With DFT (r2SCAN), we obtain for Li2PaCoH8 (P2/m, monoclinic) a resistivity–mean free path product along the worst axis of 75.9 ×10⁻¹⁶ Ω m² and a current spin polarization of 84 %.
With r2SCAN+rVV10, we obtain for KAmS2 (R-3m, rhombohedral) a resistivity–mean free path product along the worst axis of 336 ×10⁻¹⁶ Ω m² and a current spin polarization of 100 %.
With DFT (r2SCAN), we obtain for La3RhSn3Ge2 (P-62m, hexagonal) a resistivity–mean free path product along the worst axis of 30.9 ×10⁻¹⁶ Ω m².
Calculations on Y2Mg2Cu (Ibam) with DFT (r2SCAN) yield a resistivity–mean free path product along the worst axis of 28.4 ×10⁻¹⁶ Ω m².
With DFT (r2SCAN), we obtain for W2RhPt (Cmmm, orthorhombic) a resistivity–mean free path product along the worst axis of 11.7 ×10⁻¹⁶ Ω m².
Calculations on LaPtAuSi2 (P4/nmm, tetragonal) with DFT (r2SCAN) yield a resistivity–mean free path product along the worst axis of 41.5 ×10⁻¹⁶ Ω m².
With DFT (r2SCAN), we obtain for U2Co2Al (P4/mbm) a resistivity–mean free path product along the worst axis of 25.1 ×10⁻¹⁶ Ω m² and a current spin polarization of -69 %.
With DFT (r2SCAN), we obtain for ScTiNi (Pnma, orthorhombic) a resistivity–mean free path product along the worst axis of 30.7 ×10⁻¹⁶ Ω m².
With DFT (r2SCAN), we obtain for LaNi4Ga8 (I4/mmm, tetragonal) a resistivity–mean free path product along the worst axis of 19.2 ×10⁻¹⁶ Ω m².
With DFT (r2SCAN), we obtain for ScZnInGa (Pmmm, orthorhombic) a resistivity–mean free path product along the worst axis of 15.1 ×10⁻¹⁶ Ω m².
Calculations on L11 NiCu (R-3m, rhombohedral) with DFT (r2SCAN) yield a resistivity–mean free path product along the worst axis of 9.86 ×10⁻¹⁶ Ω m².
With DFT (r2SCAN), we obtain for Th3AuC (Cmcm, orthorhombic) a resistivity–mean free path product along the worst axis of 21.7 ×10⁻¹⁶ Ω m².
Calculations on Ni3Zn2Al2 (R-3m, rhombohedral) with DFT (r2SCAN) yield a resistivity–mean free path product along the worst axis of 15.1 ×10⁻¹⁶ Ω m².
Calculations on NiGa (P6/mmm) with DFT (r2SCAN) yield a resistivity–mean free path product along the worst axis of 30.8 ×10⁻¹⁶ Ω m².
Calculations on MgNiSi (Pnma, orthorhombic) with DFT (r2SCAN) yield a resistivity–mean free path product along the worst axis of 22.6 ×10⁻¹⁶ Ω m².
With r2SCAN+rVV10, we obtain for PtSe4 (P2_1/c, monoclinic) a resistivity–mean free path product along the worst axis of 82.3 ×10⁻¹⁶ Ω m².